magnesium selenate [#82] by r²SCAN → volume of the conventional unit cell (12 atoms) 222.1 Å³
TaLiSe<sub>2</sub> [#187] by DFT-LDA → unit cell volume (Z = 1) 70.52 Å³, volume per atom 17.63 Å³
CuAu-ordered GaInSb<sub>2</sub> [#115] by WC → unit cell volume 128.5 Å³, number of formula units Z 1
AlMgB<sub>4</sub> [#71] by r²SCAN → unit cell volume 106.2 Å³, number of formula units Z 2
Hg<sub>2</sub>CdMgSe<sub>4</sub> [#99] by r²SCAN → unit cell volume (8 atoms) 184.3 Å³, volume per atom 23.04 Å³
AlLa<sub>2</sub>Ca<sub>2</sub>Si<sub>3</sub> [#44] by GGA-PBEsol → unit cell volume 397.0 Å³, number of atoms in the cell 16
SrGeO<sub>2</sub> [#59] by GGA-PBEsol → cell volume 151.5 Å³, number of atoms in the cell 8, volume per atom 18.94 Å³
Cd<sub>7</sub>S<sub>5</sub>Se<sub>2</sub> [#160] by PET-OMat-S+D3(BJ) (machine-learned potential) → unit cell volume (hexagonal axes) 1098 Å³, number of formula units Z 3
FeLaSi [#129] by GGA-PBEsol → volume of the unit cell 115.0 Å³, number of atoms in the cell 6
Ni<sub>3</sub>Nb [#194] by GGA-PBEsol → conventional cell volume (Z = 2) 94.98 Å³, volume per atom 11.87 Å³
delafossite silver aluminate [#166] by GGA-PBEsol → cell volume V (hexagonal axes, 12 atoms) 131.4 Å³
L12 In<sub>3</sub>Y by optB88-vdW → cell volume 100.0 Å³, number of formula units Z 1